According to r²SCAN+rVV10 shifted to the HSE06 gap, RbPbAsCl6 [P312, trigonal] has a long-wavelength limit of the optical refractive index n_∞ of 1.93, an ε_∞ of 3.73, an index of refraction at 589 nm of 2.00, a Δn (long-wavelength limit) of 0.041, an optical birefringence at 589 nm of 0.047 and an Abbe number of 17.
According to r²SCAN+rVV10 shifted to the HSE06 gap, C14H26N4O10 [P-1] has a long-wavelength limit of the optical refractive index n_∞ of 1.67, an ε_∞ of 2.78, an index of refraction at 589 nm of 1.70, a Δn (long-wavelength limit) of 0.167, an optical birefringence at 589 nm of 0.190 and an Abbe number of 30.
According to r²SCAN+rVV10 shifted to the HSE06 gap, KNaAuBi [P21/m] has a long-wavelength limit of the optical refractive index n_∞ of 3.49, an ε_∞ of 12.2, an index of refraction at 589 nm of 3.93, a Δn (long-wavelength limit) of 1.282, an optical birefringence at 589 nm of 1.806 and a photon energy hν at the 1 per micron onset of direct absorption of 1.26 eV.
According to r²SCAN+rVV10 shifted to the HSE06 gap, SrCaMgSbAs [Cmc21, orthorhombic] has a long-wavelength limit of the optical refractive index n_∞ of 2.86, an ε_∞ of 8.18, an index of refraction at 589 nm of 3.41, a Δn (long-wavelength limit) of 0.060, an optical birefringence at 589 nm of 0.132 and a photon energy hν at the 1 per micron onset of direct absorption of 2.19 eV.
According to r²SCAN shifted to the HSE06 gap, BaCd(SeO3)2 [Pnma, orthorhombic] has a long-wavelength limit of the optical refractive index n_∞ of 1.86, an ε_∞ of 3.45, an index of refraction at 589 nm of 1.89, a Δn (long-wavelength limit) of 0.044, an optical birefringence at 589 nm of 0.048 and an Abbe number of 35.
At the r²SCAN+rVV10 shifted to the HSE06 gap level, C13H22O [P-1, triclinic] shows a long-wavelength limit of the optical refractive index n_∞ of 1.60, an ε_∞ of 2.55, an index of refraction at 589 nm of 1.61, a Δn (long-wavelength limit) of 0.082, an optical birefringence at 589 nm of 0.090 and an Abbe number of 53.
According to r²SCAN shifted to the HSE06 gap, LiBaLuS3 [Cmcm, orthorhombic] has a long-wavelength limit of the optical refractive index n_∞ of 2.26, an ε_∞ of 5.12, an index of refraction at 589 nm of 2.36, a Δn (long-wavelength limit) of 0.048, an optical birefringence at 589 nm of 0.061 and an Abbe number of 17.
According to r²SCAN shifted to the HSE06 gap, NdTa7O19 [P-6c2, hexagonal] has a long-wavelength limit of the optical refractive index n_∞ of 2.16, an ε_∞ of 4.65, an index of refraction at 589 nm of 2.21, a Δn (long-wavelength limit) of 0.065, an optical birefringence at 589 nm of 0.075 and an Abbe number of 29.
According to r²SCAN+rVV10 shifted to the HSE06 gap, Eu(NO3)(OH)2 [P21] has a long-wavelength limit of the optical refractive index n_∞ of 1.76, an ε_∞ of 3.11, an index of refraction at 589 nm of 1.80, a Δn (long-wavelength limit) of 0.117, an optical birefringence at 589 nm of 0.120 and an Abbe number of 27.
According to r²SCAN+rVV10 shifted to the HSE06 gap, Cs2Tl3Br5 [C2/m, monoclinic] has a long-wavelength limit of the optical refractive index n_∞ of 1.92, an ε_∞ of 3.70, an index of refraction at 589 nm of 1.99, a Δn (long-wavelength limit) of 0.082, an optical birefringence at 589 nm of 0.098 and an Abbe number of 18.
At the r²SCAN+U shifted to the HSE06 gap level, YFeW2O8 [P-1, triclinic] shows a long-wavelength limit of the optical refractive index n_∞ of 2.31, an ε_∞ of 5.33, an index of refraction at 589 nm of 2.45, a Δn (long-wavelength limit) of 0.198, an optical birefringence at 589 nm of 0.213 and a photon energy hν at the 1 per micron onset of direct absorption of 1.37 eV.
According to r²SCAN+U shifted to the HSE06 gap, Li3Co3MnO8 [C2/m] has a long-wavelength limit of the optical refractive index n_∞ of 2.29, an ε_∞ of 5.23, an index of refraction at 589 nm of 2.40, a Δn (long-wavelength limit) of 0.297, an optical birefringence at 589 nm of 0.350 and an Abbe number of 15.
At the r²SCAN+U shifted to the HSE06 gap level, perovskite DyCoO3 shows a long-wavelength limit of the optical refractive index n_∞ of 2.35, an ε_∞ of 5.51, an index of refraction at 589 nm of 2.48, a Δn (long-wavelength limit) of 0.047, an optical birefringence at 589 nm of 0.060 and an Abbe number of 12.
At the r²SCAN+rVV10 shifted to the HSE06 gap level, PaS3 [P21/m, monoclinic] shows a long-wavelength limit of the optical refractive index n_∞ of 3.16, an ε_∞ of 9.96, an index of refraction at 589 nm of 4.24, a Δn (long-wavelength limit) of 0.723, an optical birefringence at 589 nm of 1.829 and a photon energy hν at the 1 per micron onset of direct absorption of 1.92 eV.
According to r²SCAN shifted to the HSE06 gap, Rb4AgPu3O12 [Im-3m, cubic] has a long-wavelength limit of the optical refractive index n_∞ of 2.21, an ε_∞ of 4.89, an index of refraction at 589 nm of 2.42, a photon energy hν at the 1 per micron onset of direct absorption of 2.36 eV, a calculated blueshift of the absorption onset from the bandgap of 0.23 eV and a photon energy hν at the 10 per micron onset of direct absorption of 2.42 eV.
According to r²SCAN+U+rVV10 shifted to the HSE06 gap, Cs3CrBr6 [P21/c, monoclinic] has a long-wavelength limit of the optical refractive index n_∞ of 1.78, an ε_∞ of 3.17, an index of refraction at 589 nm of 1.83, a Δn (long-wavelength limit) of 0.010, an optical birefringence at 589 nm of 0.012 and an Abbe number of 18.
At the r²SCAN+U shifted to the HSE06 gap level, PbNi3(P2O7)2 [P21/c, monoclinic] shows a long-wavelength limit of the optical refractive index n_∞ of 1.77, an ε_∞ of 3.15, an index of refraction at 589 nm of 1.79, a Δn (long-wavelength limit) of 0.020, an optical birefringence at 589 nm of 0.021 and an Abbe number of 53.
At the r²SCAN+rVV10 shifted to the HSE06 gap level, CeH2I3 [P-1, triclinic] shows a long-wavelength limit of the optical refractive index n_∞ of 1.84, an ε_∞ of 3.37, an index of refraction at 589 nm of 1.89, a Δn (long-wavelength limit) of 0.110, an optical birefringence at 589 nm of 0.133 and an Abbe number of 20.
At the r²SCAN shifted to the HSE06 gap level, Na3Y2NpS6 [C2/m] shows a long-wavelength limit of the optical refractive index n_∞ of 2.24, an ε_∞ of 5.01, an index of refraction at 589 nm of 2.45, a Δn (long-wavelength limit) of 0.210, an optical birefringence at 589 nm of 0.445 and a photon energy hν at the 1 per micron onset of direct absorption of 2.23 eV.
According to r²SCAN+rVV10 shifted to the HSE06 gap, C16H13FO2S [P-1] has a long-wavelength limit of the optical refractive index n_∞ of 1.87, an ε_∞ of 3.48, an index of refraction at 589 nm of 1.95, a Δn (long-wavelength limit) of 0.524, an optical birefringence at 589 nm of 0.663 and an Abbe number of 12.
According to r²SCAN shifted to the HSE06 gap, PrYCu2O2S2 [P4mm, tetragonal] has a long-wavelength limit of the optical refractive index n_∞ of 2.49, an ε_∞ of 6.18, an index of refraction at 589 nm of 2.63, a Δn (long-wavelength limit) of 0.113, an optical birefringence at 589 nm of 0.152 and a photon energy hν at the 1 per micron onset of direct absorption of 2.76 eV.
At the r²SCAN shifted to the HSE06 gap level, AgOs(PO4)2 [C2/m, monoclinic] shows a long-wavelength limit of the optical refractive index n_∞ of 2.21, an ε_∞ of 4.88, an index of refraction at 589 nm of 1.97, a Δn (long-wavelength limit) of 0.294, an optical birefringence at 589 nm of 1.452 and a photon energy hν at the 1 per micron onset of direct absorption of 1.61 eV.
According to r²SCAN+rVV10 shifted to the HSE06 gap, CsAg5Te3 [P42/mnm, tetragonal] has a long-wavelength limit of the optical refractive index n_∞ of 3.13, an ε_∞ of 9.81, an index of refraction at 589 nm of 3.42, a Δn (long-wavelength limit) of 0.072, an optical birefringence at 589 nm of 0.212 and a photon energy hν at the 1 per micron onset of direct absorption of 0.79 eV.
According to r²SCAN+rVV10 shifted to the HSE06 gap, KB5O7(OH)2·H2O [P21/c, monoclinic] has a long-wavelength limit of the optical refractive index n_∞ of 1.53, an ε_∞ of 2.34, an index of refraction at 589 nm of 1.54, a Δn (long-wavelength limit) of 0.061, an optical birefringence at 589 nm of 0.062 and an Abbe number of 88.
According to r²SCAN shifted to the HSE06 gap, Tl2CdCl2F2 [I4/mmm] has a long-wavelength limit of the optical refractive index n_∞ of 1.95, an ε_∞ of 3.79, an index of refraction at 589 nm of 2.00, a Δn (long-wavelength limit) of 0.003, an optical birefringence at 589 nm of 0.006 and an Abbe number of 24.
At the r²SCAN shifted to the HSE06 gap level, SrCaCoN2 [C2/m, monoclinic] shows a long-wavelength limit of the optical refractive index n_∞ of 2.51, an ε_∞ of 6.31, an index of refraction at 589 nm of 2.86, a Δn (long-wavelength limit) of 0.500, an optical birefringence at 589 nm of 0.737 and a photon energy hν at the 1 per micron onset of direct absorption of 2.20 eV.
At the r²SCAN+U shifted to the HSE06 gap level, K3Zn2NiF9 [P-3m1] shows a long-wavelength limit of the optical refractive index n_∞ of 1.49, an ε_∞ of 2.21, an index of refraction at 589 nm of 1.50, a Δn (long-wavelength limit) of 0.001, an optical birefringence at 589 nm of 0.001 and an Abbe number of 87.
At the r²SCAN+rVV10 shifted to the HSE06 gap level, K5NaO2Br2 [Amm2, orthorhombic] shows a long-wavelength limit of the optical refractive index n_∞ of 1.66, an ε_∞ of 2.74, an index of refraction at 589 nm of 1.71, a Δn (long-wavelength limit) of 0.001, an optical birefringence at 589 nm of 0.001 and a photon energy hν at the 1 per micron onset of direct absorption of 2.56 eV.
According to r²SCAN+rVV10 shifted to the HSE06 gap, Sn4SeS3 [Pmn21, orthorhombic] has a long-wavelength limit of the optical refractive index n_∞ of 3.54, an ε_∞ of 12.6, an index of refraction at 589 nm of 4.55, a Δn (long-wavelength limit) of 0.528, an optical birefringence at 589 nm of 1.411 and a photon energy hν at the 1 per micron onset of direct absorption of 0.94 eV.
According to r²SCAN+U shifted to the HSE06 gap, MnFe(PO4)2 [P21/m, monoclinic] has a long-wavelength limit of the optical refractive index n_∞ of 1.87, an ε_∞ of 3.50, an index of refraction at 589 nm of 1.95, a Δn (long-wavelength limit) of 0.123, an optical birefringence at 589 nm of 0.151 and a photon energy hν at the 1 per micron onset of direct absorption of 2.71 eV.
At the r²SCAN shifted to the HSE06 gap level, FrCuCoS2 [I-4m2, tetragonal] shows a long-wavelength limit of the optical refractive index n_∞ of 2.39, an ε_∞ of 5.69, an index of refraction at 589 nm of 2.63, a Δn (long-wavelength limit) of 0.332, an optical birefringence at 589 nm of 0.539 and a photon energy hν at the 1 per micron onset of direct absorption of 2.59 eV.
According to r²SCAN shifted to the HSE06 gap, BaNd2BeO5 [P21/c, monoclinic] has a long-wavelength limit of the optical refractive index n_∞ of 2.02, an ε_∞ of 4.07, an index of refraction at 589 nm of 2.05, a Δn (long-wavelength limit) of 0.034, an optical birefringence at 589 nm of 0.036 and an Abbe number of 44.